Calculated properties

Compound & Symmetry & Functional & Result \\
\hline
Sr2MnPt7P3 & I-4m2 & DFT (r2SCAN) & number of electrons in occupied 3d states per Mn atom 5.4; occupied Mn 3d band center relative to the Fermi level -3.06 eV; number of electrons in occupied 5d states per Pt atom 9.0; occupied Pt 5d band center relative to the Fermi level -3.61 eV; number of electrons in occupied 3p states per P atom 3.8; occupied P 3p band center relative to the Fermi level -4.65 eV \\
Pb2HIO6 & P1 & DFT (r2SCAN) & number of electrons in occupied 6s states per Pb atom 1.9; barycentre of the filled part of the Pb 6s band referenced to the valence band edge E_v -5.12 eV; number of electrons in occupied 6p states per Pb atom 0.9; barycentre of the filled part of the Pb 6p band referenced to the valence band edge E_v -2.78 eV; number of electrons in occupied 1s states per H atom 0.3; barycentre of the filled part of the H 1s band referenced to the valence band edge E_v -6.40 eV \\
PuBO3 & P2_1/m & r2SCAN+U & number of electrons in occupied 2p states per O atom 4.8; barycentre of the filled part of the O 2p band referenced to the valence band edge E_v -4.98 eV \\
CaPtTeO6 & P-31c & DFT (r2SCAN) & number of electrons in occupied 2p states per O atom 5.0; barycentre of the filled part of the O 2p band referenced to the valence band edge E_v -3.27 eV \\
CaCdP2O7 & P-1 & DFT (r2SCAN) & number of electrons in occupied 4d states per Cd atom 10; barycentre of the filled part of the Cd 4d band referenced to the valence band edge E_v -5.89 eV; number of electrons in occupied 3p states per P atom 1.1; barycentre of the filled part of the P 3p band referenced to the valence band edge E_v -5.15 eV; number of electrons in occupied 2p states per O atom 5.1; barycentre of the filled part of the O 2p band referenced to the valence band edge E_v -2.80 eV \\
LaMgGa2 & Pnma & DFT (r2SCAN) & number of electrons in occupied 5d states per La atom 2.1; occupied La 5d band center relative to the Fermi level -1.65 eV; number of electrons in occupied 4f states per La atom 0.1; occupied La 4f band center relative to the Fermi level -1.24 eV; number of electrons in occupied 4s states per Ga atom 1.2; occupied Ga 4s band center relative to the Fermi level -6.35 eV \\
Pr2ZrSe5 & Pnma & DFT (r2SCAN) & number of electrons in occupied 5d states per Pr atom 1.8; number of electrons in occupied 4d states per Zr atom 2.6; number of electrons in occupied 4p states per Se atom 4.6; barycentre of the filled part of the Se 4p band referenced to the valence band edge E_v -2.53 eV \\
Zr3Co8Pt & R3m & DFT (r2SCAN) & number of electrons in occupied 4d states per Zr atom 3.2; occupied Zr 4d band center relative to the Fermi level -2.74 eV; number of electrons in occupied 3d states per Co atom 7.8; occupied Co 3d band center relative to the Fermi level -2.64 eV; number of electrons in occupied 5d states per Pt atom 9.0; occupied Pt 5d band center relative to the Fermi level -3.69 eV \\
SnAs3Te6 & P2_1/m & r2SCAN+rVV10 & number of electrons in occupied 5s states per Sn atom 1.7; occupied Sn 5s band center relative to the Fermi level -6.78 eV; number of electrons in occupied 5p states per Sn atom 2.2; occupied Sn 5p band center relative to the Fermi level -4.44 eV; number of electrons in occupied 4s states per As atom 1.9; occupied As 4s band center relative to the Fermi level -10.72 eV \\
Sc6Ru5Pt & Cmmm & DFT (r2SCAN) & number of electrons in occupied 3d states per Sc atom 1.8; occupied Sc 3d band center relative to the Fermi level -1.91 eV; number of electrons in occupied 4d states per Ru atom 7.6; occupied Ru 4d band center relative to the Fermi level -1.68 eV; number of electrons in occupied 5d states per Pt atom 8.9; occupied Pt 5d band center relative to the Fermi level -3.76 eV \\
MgZrAu6 & C2/m & DFT (r2SCAN) & number of electrons in occupied 4d states per Zr atom 3.2; occupied Zr 4d band center relative to the Fermi level -3.08 eV; number of electrons in occupied 5d states per Au atom 9.7; occupied Au 5d band center relative to the Fermi level -4.88 eV \\
CaZnSi2 & Cmcm & DFT (r2SCAN) & number of electrons in occupied 3d states per Zn atom 9.9; occupied Zn 3d band center relative to the Fermi level -8.30 eV; number of electrons in occupied 3p states per Si atom 3.5; occupied Si 3p band center relative to the Fermi level -3.65 eV \\
MgZn & Cmcm & DFT (r2SCAN) & number of electrons in occupied 3d states per Zn atom 10; occupied Zn 3d band center relative to the Fermi level -7.69 eV \\
EuAgMo2O8 & I-4 & DFT (r2SCAN) & number of electrons in occupied 4d states per Mo atom 3.4; barycentre of the filled part of the Mo 4d band referenced to the valence band edge E_v -4.68 eV; number of electrons in occupied 2p states per O atom 4.7; barycentre of the filled part of the O 2p band referenced to the valence band edge E_v -3.02 eV \\
PbCd2MnCl8 & P2/m & r2SCAN+U+rVV10 & number of electrons in occupied 6s states per Pb atom 2.0; barycentre of the filled part of the Pb 6s band referenced to the valence band edge E_v -5.83 eV; number of electrons in occupied 6p states per Pb atom 1.3; number of electrons in occupied 4d states per Cd atom 10; barycentre of the filled part of the Cd 4d band referenced to the valence band edge E_v -7.27 eV; number of electrons in occupied 3d states per Mn atom 5.2 \\
CaNiO(AsO4) & P2_12_12_1 & r2SCAN+U & number of electrons in occupied 3d states per Ni atom 8.0; barycentre of the filled part of the Ni 3d band referenced to the valence band edge E_v -3.62 eV; number of electrons in occupied 4s states per As atom 0.5; barycentre of the filled part of the As 4s band referenced to the valence band edge E_v -9.49 eV; number of electrons in occupied 4p states per As atom 1.2; barycentre of the filled part of the As 4p band referenced to the valence band edge E_v -5.76 eV \\
NaTlSnBr6 & P-31c & r2SCAN+rVV10 & number of electrons in occupied 6s states per Tl atom 2.0; barycentre of the filled part of the Tl 6s band referenced to the valence band edge E_v -3.31 eV; number of electrons in occupied 6p states per Tl atom 0.8; number of electrons in occupied 5s states per Sn atom 1.2; barycentre of the filled part of the Sn 5s band referenced to the valence band edge E_v -7.71 eV; number of electrons in occupied 5p states per Sn atom 1.9 \\
Pr2CoTiO6 & P2_1/c & r2SCAN+U & number of electrons in occupied 2p states per O atom 5.0; barycentre of the filled part of the O 2p band referenced to the valence band edge E_v -2.77 eV \\
HfZr4TiSi4 & P4/m & DFT (r2SCAN) & number of electrons in occupied 5d states per Hf atom 3.1; occupied Hf 5d band center relative to the Fermi level -1.60 eV; number of electrons in occupied 4d states per Zr atom 3.2; occupied Zr 4d band center relative to the Fermi level -2.01 eV; number of electrons in occupied 3d states per Ti atom 2.8; occupied Ti 3d band center relative to the Fermi level -1.19 eV \\
K2US3 & C2/m & r2SCAN+rVV10 & number of electrons in occupied 3p states per K atom 6.0; occupied K 3p band center relative to the Fermi level -14.28 eV; number of electrons in occupied 6d states per U atom 2.4; number of electrons in occupied 5f states per U atom 2.9; occupied U 5f band center relative to the Fermi level -1.13 eV; number of electrons in occupied 3p states per S atom 4.8 \\
ScZn3 & Fm-3m & DFT (r2SCAN) & number of electrons in occupied 3d states per Sc atom 2.6; occupied Sc 3d band center relative to the Fermi level -2.23 eV; number of electrons in occupied 3d states per Zn atom 10; occupied Zn 3d band center relative to the Fermi level -7.86 eV \\
ScAg8Zn2 & C2/m & DFT (r2SCAN) & number of electrons in occupied 3d states per Sc atom 1.9; occupied Sc 3d band center relative to the Fermi level -2.26 eV; number of electrons in occupied 4d states per Ag atom 9.8; occupied Ag 4d band center relative to the Fermi level -5.20 eV; number of electrons in occupied 3d states per Zn atom 10; occupied Zn 3d band center relative to the Fermi level -7.78 eV \\
Ca6Mg5Al & Immm & DFT (r2SCAN) & number of electrons in occupied 3p states per Al atom 3.6; occupied Al 3p band center relative to the Fermi level -1.17 eV \\
La2AuGe & P2_1/m & DFT (r2SCAN) & number of electrons in occupied 4s states per Ge atom 1.4; occupied Ge 4s band center relative to the Fermi level -8.10 eV; number of electrons in occupied 4p states per Ge atom 3.1; occupied Ge 4p band center relative to the Fermi level -1.76 eV \\
Sr4MgFe2O6S2 & P-4m2 & DFT (r2SCAN) & number of electrons in occupied 3d states per Fe atom 5.9; barycentre of the filled part of the Fe 3d band referenced to the valence band edge E_v -3.94 eV; number of electrons in occupied 2p states per O atom 5.2; barycentre of the filled part of the O 2p band referenced to the valence band edge E_v -2.85 eV; number of electrons in occupied 3p states per S atom 5.4; barycentre of the filled part of the S 3p band referenced to the valence band edge E_v -1.82 eV \\
Cs2RbPaF8 & I-4m2 & DFT (r2SCAN) & number of electrons in occupied 5p states per Cs atom 5.9; barycentre of the filled part of the Cs 5p band referenced to the valence band edge E_v -4.24 eV; number of electrons in occupied 4p states per Rb atom 6.0; barycentre of the filled part of the Rb 4p band referenced to the valence band edge E_v -6.84 eV; number of electrons in occupied 6d states per Pa atom 1.3; barycentre of the filled part of the Pa 6d band referenced to the valence band edge E_v -2.34 eV \\
La2Ga3Ge2 & C2/m & DFT (r2SCAN) & number of electrons in occupied 4p states per Ga atom 2.0; occupied Ga 4p band center relative to the Fermi level -3.69 eV; number of electrons in occupied 4s states per Ge atom 1.3; occupied Ge 4s band center relative to the Fermi level -8.51 eV; number of electrons in occupied 4p states per Ge atom 2.7; occupied Ge 4p band center relative to the Fermi level -2.74 eV \\
potassium hexafluoroaurate (KAuF6) & R-3m & DFT (r2SCAN) & number of electrons in occupied 3p states per K atom 6.0; barycentre of the filled part of the K 3p band referenced to the valence band edge E_v -9.36 eV; number of electrons in occupied 5d states per Au atom 7.9; barycentre of the filled part of the Au 5d band referenced to the valence band edge E_v -5.01 eV; number of electrons in occupied 2p states per F atom 5.5; barycentre of the filled part of the F 2p band referenced to the valence band edge E_v -2.02 eV \\
Cs4AmO4 & C2/m & DFT (r2SCAN) & number of electrons in occupied 2p states per O atom 5.0; barycentre of the filled part of the O 2p band referenced to the valence band edge E_v -2.64 eV \\
Ba2CoTeO6 & Fm-3m & r2SCAN+U & number of electrons in occupied 5p states per Te atom 1.2; barycentre of the filled part of the Te 5p band referenced to the valence band edge E_v -5.53 eV; number of electrons in occupied 2p states per O atom 5.2; barycentre of the filled part of the O 2p band referenced to the valence band edge E_v -2.27 eV \\
CaAuCdIn & Cmc2_1 & DFT (r2SCAN) & number of electrons in occupied 5p states per In atom 3.1; occupied In 5p band center relative to the Fermi level -2.45 eV \\
CsSmGeSe4 & P2_12_12_1 & r2SCAN+rVV10 & number of electrons in occupied 4p states per Se atom 4.6; barycentre of the filled part of the Se 4p band referenced to the valence band edge E_v -1.76 eV \\